When Tm2ZnS4 [Pnma, no. 62] is calculated with r2SCAN, the electron effective mass along [010] is 0.39 m0, the effective electron mass in the a direction is 0.61 m0 and the effective electron mass in the c direction is 2.3 m0.
We ran HSE06 on VMoGe4 [C2/m, no. 12] and found that its electronic density of states near the Fermi level (within about 0.2 eV) is 0.311 states/eV per atom.
We ran r2SCAN on CaTi(PO4)2 [C2/c, no. 15] and found that its wavenumber ν̃ of the most intense IR line is 916 cm⁻¹, its absolute infrared intensity of the most intense band is 2751 km/mol, its total infrared absorption intensity is 14201 km/mol and its highest infrared-active longitudinal optical mode frequency is 1208 cm⁻¹.
When Ba2CoAu [R3m, no. 160] (using the Ba2IrAu cell parameters) is calculated with LDA, the calculated band-gap energy is 0.0 eV.
When MnO(SO4) [P-1, no. 2] is calculated with r2SCAN+U, the occupation n_3d per Mn atom is 4.8, the occupied Mn 3d band center relative to the valence band maximum is -3.99 eV, the occupation n_3p per S atom is 1.2, the occupied S 3p band center relative to the valence band maximum is -6.91 eV, the occupation n_2p per O atom is 4.8 and the occupied O 2p band center relative to the valence band maximum is -3.44 eV.
We ran HISS on Mg5Y3 [I4/mmm] (on the lattice of Mg5Sc3) and found that its calculated band-gap energy is 0.0 eV.
When vacancy-assisted diffusion of substitutional magnesium on yttrium sites in Y2O3 (yttrium oxide) [Ia-3, no. 206] (bixbyite, q=-4) is calculated with HSE06 (remark: The guest and the vacancy have formal charges of one sign, so they may repel, and be kept together only by the definition), the migration barrier for 3D percolation is 2.41 eV and the energy of the highest saddle point for an impurity jump is 1.58 eV.
When a (010)-oriented surface of ordered Cs0.5K0.5C [Pnma, no. 62] (thickness t = 5.9 Å) is calculated with SG4, the surface ionization energy is 2.8 eV.